First-principles data

C52H46O4 (space group No. 2), pressurized to 4 GPa
functional: r2SCAN+D3(BJ)
remark: doubtful: the cell isn't fully relaxed; without LO-TO splitting
top zone-centre optical mode: 3296 cm⁻¹

Ag2BaSe4Si (space group No. 121)
functional: HSE
remark: without LO-TO splitting
top zone-centre optical mode: 418 cm⁻¹

Ce2Cl5O2 (space group No. 65)
functional: MACE-MPA-0 (machine-learned potential)
remark: without LO-TO splitting
top zone-centre optical mode: 269 cm⁻¹

BiIMgO6 (space group No. 149)
functional: r²SCAN
remark: without LO-TO splitting
top zone-centre optical mode: 704 cm⁻¹